compound & space group & method & result \\
\hline
In4NbMoS4 & P-6m2 & vdW-DF3-opt2 & unit-cell volume 217.6 Å³; number of formula units Z 1; volume per atom 21.76 Å³ \\
NiAs-type IrSn & - & HSE06 & unit-cell volume (4 atoms) 76.84 Å³ \\